LDA gives pyrite PtP2 a unit cell volume (12 atoms) of 182.1 Å³.